First-principles data

1. CdSc2Ag [P4/mmm]: LDA enthalpy of formation -0.34 eV/atom